| compound | space group | case | method | remark | result |
|---|---|---|---|---|---|
| La₆CuGa₅ | Cmmm, no. 65 | - | DFT (r2SCAN) | - | n(La 5d) per atom summed over filled states 2.2; centroid of the occupied La 5d PDOS (EF = 0) -1.86 eV; n(La 4f) per atom summed over filled states 0.2; centroid of the occupied La 4f PDOS (EF = 0) -1.01 eV; n(Cu 3d) per atom summed over filled states 9.7; centroid of the occupied Cu 3d PDOS (EF = 0) -2.68 eV |
| zinc blende BeTe | - | -0.5% uniaxial strain along [001] | vdW-DF3-opt2 | - | mean atomic volume 22.1 A^3/atom |
| K₄InI₃Br₂ | C2/m, no. 12 | +2% uniaxial strain along [010] | DFT (r2SCAN) | - | average high-frequency dielectric constant 3.170; directionally averaged long-wavelength refractive index 1.780 |
| Nb₅CoRu₅Pt | Imm2, no. 44 | - | hybrid DFT (HSE06) | doubtful: it includes the strain energy of another functional's geometry | energy relative to the composition-weighted average of Nb₅Ru₆Pt and Nb₅Co₆Pt in their Immm forms -5.766 meV per atom |
| BaCaGa₄O₈ | Imm2, no. 44 | v_Ga center | r2SCAN with HSE06 band edges | - | ZPL (e⁻ capture at q = +1) 2.56 eV; relaxation energy for electron capture in charge state +1 2.91 eV |
| CoPO₄·H₂O | C2/c, no. 15 | - | hybrid DFT (HSE06) | - | calculated band-gap energy 2.81 eV |
| Ti₃Rh₂Zn₃ | P6̄2m, no. 189 | - | DFT (r2SCAN) | - | n(Ti 3d) per atom summed over filled states 3.0; centroid of the occupied Ti 3d PDOS (EF = 0) -2.07 eV; n(Rh 4d) per atom summed over filled states 8.4; centroid of the occupied Rh 4d PDOS (EF = 0) -3.48 eV; n(Zn 3d) per atom summed over filled states 10; centroid of the occupied Zn 3d PDOS (EF = 0) -7.30 eV |
| orthorhombic Bi₂MoO₆ | - | - | hybrid DFT (HSE06) | - | high-frequency relative permittivity 5.45; n 2.33; optical anisotropy Δn 0.090; reflectance R (hν < Eg) 0.160; electronic polarizability 17.9 Å³ per formula unit |
| TaIr₅ | Cmmm, no. 65 | +1.5% biaxial strain in the (001) plane, other dimensions held | DFT (r2SCAN) | - | lowest Γ-point phonon frequency excluding acoustic modes (imaginary reported as negative) 104.4 cm-1 |
| In₂S | P3̄m1, no. 164 | - | HSEsol+SOC | without LO-TO splitting | top zone-centre optical mode 138 cm-1 |
| CoSi₂ (110)/TiPtGe (110) stack | - | - | r2SCAN+rVV10 | - | d_min (film–substrate) 2.35 Å; dipole potential step across the interface 0.945 eV |
| MgSb₂F₁₂ | P1̄, no. 2 | vacancy-mediated fluorine self-diffusion, ion charge: -1, path: the easiest that leads in all three directions | r2SCAN+rVV10 on a learned potential's paths | - | migration energy for three-dimensional diffusion 0.78 eV |
| CrZr₃Se₈ | R3̄m, no. 166 | - | r2SCAN+rVV10 | - | interlayer sliding barrier 2.97 meV/Å²; sliding barrier ΔE_slide (larger value if there are two inequivalent gaps) 2.97 meV/Å² |
| Bi₁₂GeO₂₀ (110)/ferroelectric orthorhombic HfO₂ (110) interface | - | - | r2SCAN+rVV10 with HSE06 band edges | - | VBM of Bi₁₂GeO₂₀ relative to HfO₂ 0.366 eV; CBM of Bi₁₂GeO₂₀ relative to HfO₂ -2.30 eV |
| Y₃O₄Br | Cmcm, no. 63 | C_O center, site 8f at 0 0.27 0.09, in the growth that favours it most | r2SCAN with HSE06 band edges | further charges may be stable | charge-state -2 formation energy (EF at the VB maximum) 11.38 eV |
| CaAu₂ | Imma, no. 74 | (112) slab | DFT (r2SCAN) | - | surface energy σ 0.83 J m⁻² |
| Ti₁₀O₁₃ | C2/m, no. 12 | - | DFT-PBEsol | - | shear modulus μ 116 GPa; Young's modulus (Y) 298 GPa |
| SnO (001)/Bi₄Ge₃O₁₂ (100) interface | - | - | r2SCAN+rVV10 with HSE06 band edges | - | VBM of SnO relative to Bi₄Ge₃O₁₂ 3.00 eV |
| Al₃InPAsSb₂ | Amm2, no. 38 | - | DFT-PBEsol | - | calculated band-gap energy 0.33 eV |
| In4GeSb2Se | I-42m | - | DFT (r2SCAN) | - | lowest Γ-point phonon frequency excluding acoustic modes (imaginary reported as negative) 42.28 cm-1 |
| Ra₂SrCaBr₈ | C2/m, no. 12 | +2% uniaxial strain along [010] | DFT (r2SCAN) | - | lowest Γ-point phonon frequency excluding acoustic modes (imaginary reported as negative) -39.58 cm-1; average high-frequency dielectric constant 3.103; directionally averaged long-wavelength refractive index 1.762 |
| Mn₂V₄O₉ | C2/c, no. 15 | - | r2SCAN+U | - | saturation magnetization 1.20 T; spin polarization at the Fermi level 100 % |
| BaO-ended BaZrO₃ (001) with a Ta (110) overlayer | - | - | r2SCAN+rVV10 with HSE06 band edges | - | n-type SBH 0.491 eV |
| La₂Pt₂Mg | Immm, no. 71 | - | DFT-PBEsol | - | B0 88 GPa |
| β-SbO₂ | C2/c, no. 15 | - | DFT (r2SCAN) | - | VB1–VB2 splitting 0.37 eV |
| TaNi₂Te₃ | - | Mn_Ni center (9-fold site) in a sheet, 1 in 12 | DFT (r2SCAN) | - | substitution energy 0.47 eV |
| Y₂ZrIr₃ | P6₃/mmc, no. 194 | - | DFT (r2SCAN) | - | CIE 1976 lightness 78; colour parameter a* 1; yellowness (b*) 4; C* 4 |
| CoSeO₃·H₂O | P2₁/c, no. 14 | - | r2SCAN+U+rVV10 | - | stiffness matrix element C44 18.2 GPa; stiffness matrix element C55 32.5 GPa; stiffness matrix element C66 17.0 GPa; stiffness matrix element C15 -6.0 GPa; stiffness matrix element C25 2.3 GPa; stiffness matrix element C35 1.9 GPa |
| alpha-LiBO₂ | - | - | DFT (r2SCAN) | - | hole effective mass along the b axis 2.2 m₀; effective mass of holes at 12° to the a-axis 2.8 m₀; mh* (12° from c*) 19 m₀ |
| C28H26CuN4O6 | P-1 | - | r2SCAN+rVV10 | - | n(C 2p) per atom summed over filled states 2.7; occupied C 2p band center relative to the valence band maximum -5.21 eV; n(O 2p) per atom summed over filled states 4.7; occupied O 2p band center relative to the valence band maximum -3.62 eV |
| Mo₃S₄Te₂ | P3̄m1, no. 164 | - | mBEEF | - | density of states N(E) averaged over approximately EF ± 0.2 eV 0.281 states/eV per atom |
| RbTlCdSe₂ | C2/m, no. 12 | Pb_Tl center, 25% Pb | hybrid DFT (HSE06) | - | calculated largest gap near EF 1.682 eV; calculated E_LUMO − E_HOMO 0.000 eV |